When Ge on Cd's site in chalcopyrite CdGeAs2 in I-42d is calculated with DD-RSH-CAM (remark: further charges may be stable), the transition level above valence band (+2/+1) is 0.52 eV and the transition level below conduction band (+2/+1) is 0.07 eV. When a Be vacancy in MgBeSi2P4 in I-4, No. 82 is calculated with HSE06, the transition level above valence band (+2/+1) is 0.65 eV, the transition level below conduction band (+2/+1) is 1.32 eV, the transition level above valence band (-1/-2) is 1.05 eV and the transition level below conduction band (-1/-2) is 0.93 eV.